Mg2SSe (R-3m) by DFT (PBEsol) => unit cell volume (hexagonal axes) 450.2 Å³, number of formula units Z 6
La3P2S (Immm) by WC => unit cell volume 315.3 Å³, number of atoms in the cell 12